{"formula": "Sc2SiTe", "sg": "No. 166", "xc": "hybrid DFT (HSE06)", "phonon mean free path at 50% cumulative lattice thermal conductivity at room temperature (BTE, HSE06) [nm]": 30.8, "Γ_4ph/Γ_total of heat-carrying modes (300 K, BTE, HSE06) [%]": 6.9}
{"formula": "Ni2V2O7", "sg": "P21/c", "xc": "hybrid DFT (HSE06)", "phonon mean free path at 50% cumulative lattice thermal conductivity at room temperature (BTE, HSE06) [nm]": 52.5, "Γ_4ph/Γ_total of heat-carrying modes (300 K, BTE, HSE06) [%]": 3.6}
{"formula": "nickel(II) tungstate (NiWO4)", "sg": "No. 13", "xc": "hybrid DFT (HSE06)", "phonon mean free path at 50% cumulative lattice thermal conductivity at room temperature (BTE, HSE06) [nm]": 30.4, "Γ_4ph/Γ_total of heat-carrying modes (300 K, BTE, HSE06) [%]": 3.8, "HSE06 gain in phonon thermal conductivity at room temperature on removing isotope scattering [%]": 0.8}